Simulation summary

SrCuO2 [Cmcm]; r2SCAN; elastic compliance S11 at 0 K 9.98 1/TPa; elastic compliance S22 at 0 K 5.56 1/TPa; elastic compliance S33 at 0 K 5.42 1/TPa; elastic compliance S12 at 0 K -2.13 1/TPa; elastic compliance S13 at 0 K -0.62 1/TPa; elastic compliance S23 at 0 K -2.11 1/TPa
In3Te4 [R-3m]; r2SCAN+rVV10; (s11 + s12) at T = 0 K 11.5 1/TPa; elastic compliance S13 at 0 K -5.62 1/TPa; elastic compliance S33 at 0 K 32.9 1/TPa
CaCo2Si2 [I4/mmm]; r2SCAN; (s11 + s12) at T = 0 K 3.75 1/TPa; elastic compliance S13 at 0 K -1.50 1/TPa; elastic compliance S33 at 0 K 7.34 1/TPa
LaCrOS2 [Pnma]; r2SCAN; elastic compliance S11 at 0 K 5.97 1/TPa; elastic compliance S22 at 0 K 6.34 1/TPa; elastic compliance S33 at 0 K 7.96 1/TPa; elastic compliance S12 at 0 K -1.15 1/TPa; elastic compliance S13 at 0 K -1.84 1/TPa; elastic compliance S23 at 0 K -1.87 1/TPa
LaLuO3 [Pnma]; r2SCAN; elastic compliance S11 at 0 K 5.11 1/TPa; elastic compliance S22 at 0 K 6.08 1/TPa; elastic compliance S33 at 0 K 5.30 1/TPa; elastic compliance S12 at 0 K -1.56 1/TPa; elastic compliance S13 at 0 K -1.66 1/TPa; elastic compliance S23 at 0 K -1.72 1/TPa
Ti2ZnN MAX phase; r2SCAN; (s11 + s12) at T = 0 K 3.08 1/TPa; elastic compliance S13 at 0 K -0.98 1/TPa; elastic compliance S33 at 0 K 4.50 1/TPa